Computed values

SnF$_4$ (001) covered by HfRu (100); r2SCAN+rVV10; shortest interatomic distance across the interface: 2.11 angstrom
WNbCN (Pmma, no. 51), constrained to the TaNbCN lattice; LDA; average DOS within approximately ±0.2 eV of the Fermi level: 0.298 states/eV per atom